Computed values

| Compound | Symmetry | Method | Remark | Result |
|---|---|---|---|---|
| Zr2Ir6B | Fm-3m, no. 225 | r2SCAN | - | volume of the conventional unit cell 525.6 Å³; number of atoms in the cell 36 |
| Tl6Mg5PdO16 | P2/m, no. 10 | r²SCANh | - | cell volume (28 atoms) 356.2 Å³ |
| RhPt2 | P-3m1, no. 164 | LAK | - | unit cell volume 46.66 Å³; number of atoms in the cell 3 |
| NaInS2 | R-3m | r2SCAN | - | volume of the conventional unit cell (hexagonal axes) 250.9 Å³; number of atoms in the cell 12 |
| CaGeN2 | Pca21, no. 29 | r2SCAN | - | unit cell volume 216.0 Å³; number of atoms in the cell 16; volume per atom 13.50 Å³ |
| PaRu2P2 | P-3m1, no. 164 | r2SCAN | - | volume of the unit cell (5 atoms) 85.60 Å³ |
| zinc-blende gallium(III) nitride | F-43m, no. 216 | PBE | - | unit-cell volume 95.25 Å³; number of atoms in the cell 8 |
| LiGe | I41/amd, no. 141 | r2SCAN | - | unit cell volume (24 atoms) 376.6 Å³; volume per atom 15.69 Å³ |
| Li4TeO5 | P-1, no. 2 | PBEsol | - | conventional cell volume 183.2 Å³; number of atoms in the cell 20; volume per atom 9.159 Å³ |
| tin(II) sulfide (SnS) | Pca21, no. 29 | r²SCAN+rVV10 | - | unit cell volume 216.2 Å³; number of formula units Z 4 |
| TlAl2CP | P4mm | LDA | - | conventional cell volume (Z = 1) 94.15 Å³ |
| cubic BaZrO3 | Pm-3m | r2SCAN | - | cell volume (Z = 1) 74.40 Å³ |
| Mg2ZnTe3 | P-3m1, no. 164 | TM | - | volume of the conventional unit cell (6 atoms) 147.7 Å³ |
| antimony triiodide (SbI3) | Cc, no. 9 | r²SCAN+rVV10 | - | cell volume (16 atoms) 675.5 Å³; volume per atom 42.22 Å³ |
| Y2ZnAl3 | R-3m, no. 166 | r2SCAN | - | unit cell volume (hexagonal axes, Z = 3) 356.2 Å³ |
| HfNiRhIn | F-43m, no. 216 | PBEsol | - | unit-cell volume (16 atoms) 252.9 Å³ |
| Sb3As5Te6 | Pm, no. 6 | SCAN+rVV10 | doubtful: it relaxed to a cell whose proportions differ from the given one's by over 8% | unit-cell volume (Z = 1) 381.7 Å³; volume per atom 27.26 Å³ |
| Pb2SSe | R-3m, no. 166 | PET-OMat-S (machine-learned potential) | - | cell volume (hexagonal axes) 342.2 Å³; number of formula units Z 3 |
| chalcopyrite TlAgS2 | - | r²SCANh | - | cell volume (Z = 4) 409.4 Å³ |
| TiNbRu | I4mm, no. 107 | PBEsol | - | volume of the unit cell 92.59 Å³; number of atoms in the cell 6 |
| CaRh3Si2 | Imma, no. 74 | r2SCAN | - | unit cell volume 380.9 Å³; number of atoms in the cell 24 |
| Ag5Nb4O12 | C2/m, no. 12 | r2SCAN | - | unit cell volume (Z = 2) 621.2 Å³; volume per atom 14.79 Å³ |
| Hg2PO3F | Ibam | r²SCAN+rVV10 | - | unit cell volume (56 atoms) 967.7 Å³; volume per atom 17.28 Å³ |
| FeSi-type PtAl | - | HSEsol | - | volume of the conventional unit cell (8 atoms) 113.7 Å³; volume per atom 14.21 Å³ |
| lithium orthovanadate (Li3VO4) | Pmn21, no. 31 | PET-OMat-S+D3(BJ) (machine-learned potential) | - | conventional cell volume (Z = 2) 167.5 Å³; volume per atom 10.47 Å³ |
| HoZnPO | P4/nmm, no. 129 | r2SCAN | - | volume of the unit cell 128.4 Å³; number of formula units Z 2 |
| hexagonal close-packed lutetium | - | B3LYP | - | volume of the unit cell 61.22 Å³; number of atoms in the cell 2 |
| NbPt2 | Fmmm | PET-OMat-S (machine-learned potential) | - | unit cell volume 198.6 Å³; number of atoms in the cell 12; volume per atom 16.55 Å³ |
| Ir2Ni2GeSi | P4mm, no. 99 | PBEsol | - | unit-cell volume 75.59 Å³; number of formula units Z 1 |
| CaCdF4 | I41/amd, no. 141 | PBEsol | - | unit cell volume (24 atoms) 315.9 Å³; volume per atom 13.16 Å³ |
| Cu4Al3 | Cmcm | r2SCAN | - | unit cell volume (Z = 4) 354.5 Å³ |
| SrRu2O6 | P-31m, no. 162 | PET-OMAD-S+D3(BJ) (machine-learned potential) | - | volume of the unit cell (Z = 1) 118.2 Å³ |